formula & symmetry & system & method & work function [eV] \\
\hline
hexagonal Sc3ZnAl3Ge2 & P-62m & (10-10) slab, Sc termination above Ge & r2SCAN & 3.38 \\
LaMn4Al8 & I4/mmm & (110) surface, ending in 2 Al over 2 Al and 2 Mn & r2SCAN & 4.05 \\
Eu3Al2As4 & C2/c & (110) surface, ending in AlAs over Eu & r²SCAN+rVV10 & 2.99 \\
tetragonal ThAsTe & P4/nmm & (0 0 1) slab & r2SCAN & 4.44 \\
Ti3Ni4 & R-3 & (14-50) surface, ending in TiNi over TiNi2 & r2SCAN & 4.27 \\
rhombohedral SrLa2P & R3m & (11-20) slab, 8.1 Å thick & HSE06 & 2.61 \\
Mo6Fe7 μ phase & - & (10-11) slab, Mo termination above Fe & r2SCAN & 4.18 \\
orthorhombic LaNi2Al5 & Immm & (0 1 0) slab, 17.5 Å thick & r2SCAN & 4.02 \\
tetragonal CrAl8 & I4/mmm & (0 0 1) slab, 7.8 Å thick & r2SCAN & 4.43 \\
cubic TiNb3N4 & Pm-3m & (1 1 1) slab, TiNb3 termination above 4 N & r2SCAN & 4.87 \\
monoclinic Zr4NiSi4 & C2/m & (1 1 4) slab, spin polarisation off & r2SCAN & 4.18 \\
tetragonal BaCu5AgP2 & P4/mmm & (1 0 0) slab, BaCu2Ag termination above Cu3P2 & r2SCAN & 3.25 \\
cubic PdBe & P213 & (1 0 0) slab & r2SCAN & 4.80 \\
tetragonal NiAl2 & I4/mmm & (1 0 3) slab, spin polarisation off & r2SCAN & 4.32 \\
orthorhombic Pt3Ge2 & Pnma & (1 0 0) slab, Pt termination above Ge & r2SCAN & 5.00 \\
rhombohedral Y4Ir2Pd & R-3m & (10-11) slab, 8.2 Å thick & optB88-vdW & 3.02 \\